Computed values

According to r2SCAN, YZr2 (R-3m) has a cell volume (hexagonal axes) of 236.1 Å³ and a number of atoms in the cell of 9.